DFT results

[r2SCAN] ordered In0.5Al0.5As (space group R3m, rhombohedral): powder d_eff = 47.6 pm/V, maximum SHG coefficient d for parallel pump and harmonic polarizations = 83.7 pm/V, Miller's delta = 0.070 pm/V
[r2SCAN + spin-orbit coupling] BaVO3(IO3) (space group P1, triclinic): Eg (r2SCAN+SOC) = 2.97 eV
[HSE06] K2Na2Eu4Ta2O13 (space group C2/c, monoclinic): computed energy band gap = 3.2 eV
[r2SCAN+rVV10] C6H4CaN2O5 (space group P21/c, monoclinic): shear modulus = 12.3 GPa, Young's modulus = 32.5 GPa, ν = 0.32, mass density = 1.95 g/cm3, bulk modulus = 24.3 GPa, universal elastic anisotropy index = 5.9
[r2SCAN and r2SCAN+rVV10] CsHoSiS4 (space group P212121, orthorhombic): electronic part of the relative permittivity (εel) = 4.33, lattice contribution to the permittivity ε_latt = 4.61, index of refraction (n) = 2.08, birefringence Δn = 0.207, R (below Eg) = 0.123, high-frequency polarizability α∞ = 23.0 Å³ per formula unit
[r2SCAN + spin-orbit coupling] Mn2ZrWO8 (space group Cmmm, orthorhombic): Mn orbital magnetic moment (spin quantization axis along [0.01 1 0]) = -0.027 μ_B, Mn orbital magnetic moment (spin quantization axis along [1 −0.01 0]) = -0.003 μ_B
[r2SCAN] MnFeSi (space group P3m1, trigonal): K0 = 178 GPa
[r2SCAN+rVV10] NaScGe2Cl8 (space group P-1, triclinic): energy above hull (E_hull) = 41 meV/atom, cohesive energy per atom = 3.63 eV per atom, mass density = 2.68 g/cm3
[r2SCAN] Sc2Ni (space group I4/mmm, tetragonal): mass density = 4.31 g/cm3, cohesive energy per atom = 4.52 eV per atom, Fermi-level density of states = 0.834 per eV per atom
[r2SCAN+U] Cs4UGe8O20 (space group P21/c, monoclinic): energy above hull (E_hull) = 0.0 meV/atom, mass density = 4.85 g/cm3
[DD-RSH-CAM] aluminum orthophosphate (space group P-43m, cubic): computed energy band gap = 9.1 eV [lab value: AlPO4 (phase not stated): optical gap = 8.1 eV]
[r2SCAN] LaMg3Rh (space group P21/m, monoclinic): real dielectric function ε1(633 nm) = -8.5, imaginary part of the dielectric function at 633 nm = 18
[r2SCAN] V4Mo4Cr (space group I4/mmm, tetragonal): 3d orbital population per V atom (occupied states) = 3.9, centroid of the occupied V 3d PDOS (EF = 0) = -1.61 eV, 4d orbital population per Mo atom (occupied states) = 5.3, centroid of the occupied Mo 4d PDOS (EF = 0) = -2.46 eV, 3d orbital population per Cr atom (occupied states) = 5.2, centroid of the occupied Cr 3d PDOS (EF = 0) = -1.59 eV
[r2SCAN shifted to the HSE06 gap + spin-orbit coupling] Bi3ScSe6 (space group P21/m, monoclinic): RI (long-wavelength limit) = 3.95, electronic part of the relative permittivity (εel) = 15.6, 589 nm refractive index = 4.73, Δn(λ → ∞) = 0.243, birefringence at 589 nm = 1.164, lowest photon energy with direct absorption coefficient α_dir ≥ 1 μm⁻¹ = 0.88 eV
[r2SCAN] TiRhGe (space group Ima2, orthorhombic): d ln μ/d ln V of the magnetic moment μ = 2.62, bulk modulus = 185 GPa
[r2SCAN+rVV10] C11H9ClN2O2 (space group P-1, triclinic): Pugh ratio (K/G) = 2.38, longitudinal elastic wave velocity (vl) = 3.60 km/s, transverse sound velocity = 1.87 km/s, average speed of sound = 2.09 km/s, Debye temperature θD = 288 K, minimal lattice thermal conductivity (k_min) = 0.87 W/mK
[r2SCAN+U+rVV10] TlCrBrCl2 (space group P4/mmm, tetragonal): principal component of the electric field gradient at the thallium site = 5.10 ×10²¹ V/m², thallium electric field gradient (EFG) asymmetry parameter = 0.00, principal component of the electric field gradient at the bromine site = 20.1 ×10²¹ V/m², bromine electric field gradient (EFG) asymmetry parameter = 0.00, magnitude of the Br quadrupole coupling constant = 150 MHz, highest Br NQR frequency = 75.0 MHz
[PBEsol] Sc2In2AlN5 (space group R3m), at 8 GPa: lowest zone-centre optic mode frequency (negative when imaginary) = 90.87 cm^-1, mean electronic dielectric constant ε∞ = 8.370, isotropically averaged refractive index n(λ → ∞) = 2.893, Δn (ne − no) = -0.040
[r2SCAN+rVV10] SrAg2SnSe3S (space group P1, triclinic): barycentre of the filled part of the Se 4p band referenced to the valence band edge Ev = -3.68 eV, 3p orbital population per S atom (occupied states) = 4.9, barycentre of the filled part of the S 3p band referenced to the valence band edge Ev = -3.96 eV
[HSEsol] TiOs2Sn (space group Fm-3m, cubic) (remark: without LO-TO splitting): highest-frequency Γ mode without LO–TO splitting = 245 cm^-1
[r2SCAN] AcMg4In2 (space group R-3m, rhombohedral): 450 nm reflectance = 68 %, 550 nm reflectance = 65 %, 633 nm reflectance = 63 %, 650 nm reflectance = 62 %
[r2SCAN] Rb2LaPuO6 (space group Fm-3m, cubic): net magnetic moment μ = 0.0 μ_B/atom
[r2SCAN + spin-orbit coupling] C14H15Cl2N3Zn (space group P-1, triclinic): Eg (r2SCAN+SOC) = 1.44 eV
[r2SCAN] orthorhombic-I HfO2 (space group Pbca): formation energy from the elements = -3.8 eV per atom [lab value: HfO2 (monoclinic, P21/c): formation enthalpy = -1144.7 kJ/mol (298 K)]